Q: What does LDA give for Li$_2$SnMoO$_6$ (R$\bar{3}$, #148)?
A: The unit cell volume (hexagonal axes) is 305.8 Å³, the number of atoms in the cell is 30 and the volume per atom is 10.19 Å³.

Task: estimate the HSE06 result for Y$_2$Ru$_6$Al$_3$B (P$\bar{6}$m2, #187) (remark: doubtful: it relaxed to a cell whose proportions differ from the given one's by over 8%).
Answer: unit cell volume (Z = 1) 189.9 Å³ and volume per atom 15.82 Å³

Q: What does LDA give for CaGaSiN (P4/nmm, #129)?
A: The unit cell volume (8 atoms) is 129.1 Å³.

Task: estimate the r2SCAN+D3(BJ) result for Mg$_5$CdZn$_4$Sn$_2$ (I4/mmm, #139).
Answer: unit cell volume 457.2 Å³ and number of atoms in the cell 24